Calculated properties

According to PET-MAD-S 1.6 (machine-learned potential), Ti₃MoGa₂ in P4/mmm, #123 has a unit cell volume (6 atoms) of 94.60 Å³.
At the DFT-HSE06 level, LiCu₂TaSe₄ in P4̄2m, #111 shows a unit cell volume (8 atoms) of 207.2 Å³.
According to MS2, CdTe in P63/mmc has a unit cell volume of 109.2 Å³ and a number of formula units Z of 2.
At the DFT-PBEsol level, LaRu₂SiP in I4mm, #107 shows a unit cell volume of 168.9 Å³ and a number of atoms in the cell of 10.
According to r²SCAN+U, LiMnScF₇ in Cc, #9 has a unit cell volume (40 atoms) of 474.4 Å³.
At the PET-OMAD-S+D3(BJ) (machine-learned potential) level, ordered AlTeCl₀.₅Br₀.₅ in Cm, #8 shows a unit cell volume (12 atoms) of 343.0 Å³.
At the DFT-PBEsol level, ordered CuIn₀.₅Ga₀.₅O₂ in P2/m, #10 shows a unit cell volume (8 atoms) of 98.24 Å³ and a volume per atom of 12.28 Å³.
At the DFT-r2SCAN level, Li5Cu4P6 in Immm shows a unit cell volume of 421.8 Å³ and a number of formula units Z of 2.
At the DFT-r2SCAN level, EuLuAl₂O₆ in Pmc2₁, #26 shows a unit cell volume (Z = 2) of 203.6 Å³.
At the r²SCAN+rVV10 level, C₁₆H₁₃BrO₂S in P1̄, #2 shows a unit cell volume (Z = 2) of 665.3 Å³.
According to MACE-MPA-0 (machine-learned potential), Sr₃Ca₃As₄P₂ in P6̄2m, #189 has a unit cell volume (12 atoms) of 333.8 Å³ and a volume per atom of 27.82 Å³.
At the DFT-PBEsol level, Ti₃Fe₂Zn in P4/mmm, #123 shows a unit cell volume (Z = 1) of 79.41 Å³.